DFT results

According to GW (G₀W₀@r2SCAN), SnCdZn2O4 (Imm2) has a calculated VBM–CBM gap of 1.5 eV.

At the r2SCAN+rVV10 level, In2GeS5 (Pmmn) shows a crystallographic density Dx of 4.28 g/cm³, an energy above the convex hull of competing phases of 17 meV/atom and a cohesive energy of 3.71 eV per atom.

At the r²SCAN level, Cu2BS3 (Cc) (at T = 300 K) (remark: metallic, and in good metals electrons carry most of the heat; the lattice part leaves out scattering by electrons, so may be too high) shows an a-axis lattice thermal conductivity of 10 W m-1 K-1, a lattice thermal conductivity along the b axis of 9.1 W m-1 K-1 and a κ_lat (c axis) of 9.8 W m-1 K-1.

At the MACE-MPA-0+D3(BJ) (machine-learned potential) level, InSbSeTe2 (C2/m) (+2% axial strain in the [010] direction) shows a lowest Γ-point phonon frequency excluding acoustic modes (imaginary reported as negative) of 36.27 cm⁻¹.